formula & symmetry & theory & result \\
\hline
CaMgPb$_{2}$P$_{4}$ & #121 & DFT (r2SCAN) & unit-cell volume 457.6 Å³; number of atoms in the cell 16 \\
Rb2NiCl6 & Fm-3m & DFT (r2SCAN) & unit-cell volume 947.2 Å³; number of atoms in the cell 36; volume per atom 26.31 Å³ \\
Cs$_{2}$MnS$_{2}$ & #72 & DFT (r2SCAN) & unit-cell volume (20 atoms) 658.2 Å³ \\
MgCd$_{2}$S$_{3}$ & #36 & hybrid DFT (HSE06) & unit-cell volume 587.5 Å³; number of formula units Z 4; volume per atom 24.48 Å³ \\